Computed values

Hf3Ru3GeSi2 (space group P-62m, no. 189) | r²SCAN | shear modulus of elasticity: 109 GPa | E: 279 GPa | Poisson's ratio: 0.28 | ρ: 11.3 g/cm³ | bulk modulus: 209 GPa | universal anisotropy index (5G_V/GR + KV/KR − 6): 0.18